compound	space group	system	theory	remark	result
V4GaC2	Cmcm	-	DFT (r2SCAN)	-	free-carrier plasma frequency 2.70 eV; rms Fermi velocity ⟨v_F²⟩^(1/2) 2.45 ×10⁵ m/s; product of resistivity and mean free path 17.7 ×10⁻¹⁶ Ω m²; lowest plasma frequency ωp 1.84 eV; highest plasma frequency ωp in any direction 3.33 eV; electrical resistivity times electron mean free path (ρ·λ) for transport along the best axis 11.5 ×10⁻¹⁶ Ω m²
Hg2As3Br	C2/c	holes	r2SCAN + SOC	The undoped crystal's own electrons and holes change the coefficient by 10 μV/K or more up to 10¹⁸ per cm³ at 900 K, and the second set's often at heavier doping and lower temperature too. Those values hang on the gap, and on giving electrons and holes the same relaxation time. r2SCAN usually makes a gap too narrow. HSE06 gives these bands a gap of 1.45 eV	thermopower S with 1e+18 carriers/cm³ at 900 K 685 μV K⁻¹; thermopower S with 1e+19 carriers/cm³ at 900 K 529 μV K⁻¹; thermopower S with 1e+20 carriers/cm³ at 900 K 334 μV K⁻¹; thermopower S with 1e+21 carriers/cm³ at 900 K 152 μV K⁻¹
GeMoO2	No. 166	-	DFT (r2SCAN)	-	mass density 7.09 g/cm³; signed distance to the hull of all other phases (positive above) 304 meV atom⁻¹; cohesion energy 5.08 eV per atom; electronic density of states at the Fermi level N(EF) 0.31 per eV per atom
LiSTl	No. 156	-	hybrid DFT (HSE06)	doubtful: it includes the strain energy of another functional's geometry	ΔEf -0.8 eV per atom
As2O8ScTl3	No. 164	-	DFT (r2SCAN)	-	hull distance 28 meV atom⁻¹; cohesion energy 4.48 eV per atom; mass density 6.84 g/cm³; heat of formation with spin-orbit effects included -1.669 eV per atom
NaO5V2	No. 31	-	r2SCAN+U	-	electron effective mass along the c axis 17 m_e; electron mass parallel to the a-axis 44 m_e
Cd4Nb2O9	No. 165	start: r²SCAN	G₀W₀@r2SCAN	-	minimum over k of Ec(k) − Ev(k) in r2SCAN-based G0W0 4.03 eV; energy difference between the lowest direct and fundamental quasiparticle gaps (G₀W₀, r²SCAN starting point) 0.01 eV
HfN4Ti2	No. 63	-	r2SCAN + SOC	The undoped crystal's own electrons and holes change the coefficient by 10 μV/K or more up to 10²¹ per cm³ at 300 K, up to 10²¹ at 600 K and up to 10²¹ at 900 K, and the second set's often at heavier doping and lower temperature too. Those values hang on the overlap, and on giving electrons and holes the same relaxation time. r2SCAN can close a real gap. HSE06 gives these bands no gap	Sa (undoped, 300 K) -23 μV K⁻¹; Sa (undoped, 600 K) -41 μV K⁻¹; Sa (undoped, 900 K) -50 μV K⁻¹; Sb (undoped, 300 K) -2 μV K⁻¹; Sb (undoped, 600 K) -1 μV K⁻¹; Sb (undoped, 900 K) 7 μV K⁻¹
orthorhombic Ag2BaSnSe4(001)/cubic C(110) stack	-	-	r2SCAN+rVV10 with HSE06 band edges	-	valence-band edge of the film above that of the substrate 1.47 eV; conduction-band edge of the film above that of the substrate -2.96 eV
Gd3O7Ru	No. 36	-	DFT (r2SCAN)	-	axial thermal expansivity (1/a)(da/dT) at 300 K 8.6 ×10⁻⁶ K⁻¹; linear thermal expansion coefficient αb at 300 K -13.6 ×10⁻⁶ K⁻¹; αc(300 K) 13.4 ×10⁻⁶ K⁻¹
CdGaF5·7H2O	No. 2	-	hybrid DFT (HSE06)	-	calculated smallest direct gap 6.64 eV; calculated band gap with SOC 6.64 eV
AsIn6N4P	No. 156	(0001) biaxial strain, ε = +2%	DFT (PBEsol)	-	calculated band gap 0.0 eV
Ba2Ga3Ge	Pmm2	-	DFT (r2SCAN)	-	stiffness matrix element C11 104 GPa; stiffness matrix element C12 18.3 GPa; stiffness matrix element C13 21.4 GPa; stiffness matrix element C22 83.3 GPa; stiffness matrix element C23 17.6 GPa; stiffness matrix element C33 106 GPa
CaGaN (110)	No. 129	-	DFT (r2SCAN)	-	work function Φ 3.4 eV
samarium calcium oxyborate	No. 8	-	DFT (r2SCAN)	-	percentage change in lattice constant a for a volume change of 1% 0.32; axial strain εb (%) at a volume strain of 1% 0.34; percent expansion of the c axis for 1% volume expansion 0.35
AsBiSr2Zn	No. 11	-	r2SCAN+rVV10	-	band-gap shift per unit pressure 65.9 meV/GPa; calculated ∂Eg/∂(ln V) -2.14 eV; calculated V(∂Eg^dir/∂V) -2.14 eV; inverse volume compressibility 32.5 GPa